Computed values

crystal  symmetry  method  result
rhombohedral Pd₂TlS₃  R-3m  DFT-r2SCAN  field gradient Vzz (Tl) -14.9 ×10²¹ V/m²; field gradient's asymmetry (Tl) 0.00; field gradient Vzz (S) -3.47 ×10²¹ V/m²; field gradient's asymmetry (S) 0.33; quadrupole coupling size (S) 5.82 MHz; highest NQR line (S) 2.96 MHz
rhombohedral Dy(HCO₂)₃ (dysprosium formate)  R3m  DFT-r2SCAN  field gradient Vzz (H) 2.38 ×10²¹ V/m²; field gradient's asymmetry (H) 0.06; quadrupole coupling size (H) 0.165 MHz; highest NQR line (H) 0.126 MHz; field gradient Vzz (C) 4.54 ×10²¹ V/m²; field gradient's asymmetry (C) 0.66
orthorhombic Zn₂FeMn  Cmmm  DFT-r2SCAN  field gradient Vzz (Zn) -3.91 ×10²¹ V/m²; field gradient's asymmetry (Zn) 0.04; quadrupole coupling size (Zn) 11.5 MHz; highest NQR line (Zn) 3.46 MHz
La2Pt6GeB  I4mm  DFT-r2SCAN  field gradient Vzz (La) 1.88 ×10²¹ V/m²; quadrupole coupling size (La) 9.38 MHz; field gradient Vzz (Ge) -3.04 ×10²¹ V/m²; field gradient's asymmetry (Ge) 0.00
rhombohedral PdAg₆F₁₂  R-3  DFT-r2SCAN  field gradient Vzz (Ag) 1.91 ×10²¹ V/m²; field gradient's asymmetry (Ag) 0.90
tetragonal Zn₂CuRh  P4/mmm  DFT-r2SCAN  field gradient Vzz (Rh) 2.54 ×10²¹ V/m²; field gradient's asymmetry (Rh) 0.00; field gradient Vzz (Cu) 5.64 ×10²¹ V/m²; field gradient's asymmetry (Cu) 0.00; quadrupole coupling size (Cu) 30.0 MHz; highest NQR line (Cu) 15.0 MHz
tetragonal FeRb₄S₄  P4₂/nmc  r²SCAN+rVV10  field gradient Vzz (S) 8.58 ×10²¹ V/m²; field gradient's asymmetry (S) 0.49; quadrupole coupling size (S) 14.4 MHz; highest NQR line (S) 7.48 MHz
triclinic SnZn₃  P-1  DFT-r2SCAN  field gradient Vzz (Sn) 4.86 ×10²¹ V/m²; field gradient's asymmetry (Sn) 0.14
tetragonal Ru₇Ca₂B₈  P4₂/m  DFT-r2SCAN  field gradient Vzz (Ca) 3.54 ×10²¹ V/m²; field gradient's asymmetry (Ca) 0.36; quadrupole coupling size (Ca) 3.50 MHz; highest NQR line (Ca) 0.739 MHz
monoclinic Fr₂SiTe₄  C2/m  r²SCAN+rVV10  field gradient Vzz (Si) -2.33 ×10²¹ V/m²; field gradient's asymmetry (Si) 0.20
CaBi3O(PO4)3  P21/m  DFT-r2SCAN  field gradient Vzz (Ca) -2.75 ×10²¹ V/m²; field gradient's asymmetry (Ca) 0.87; quadrupole coupling size (Ca) 2.72 MHz; highest NQR line (Ca) 0.535 MHz
trigonal Au₄Ag₂Mg₂Ba₃  P-3m1  DFT-r2SCAN  field gradient Vzz (Mg) -0.08 ×10²¹ V/m²; field gradient's asymmetry (Mg) 0.00; quadrupole coupling size (Mg) 0.408 MHz; highest NQR line (Mg) 0.123 MHz; field gradient Vzz (Ag) 10.6 ×10²¹ V/m²; field gradient's asymmetry (Ag) 0.00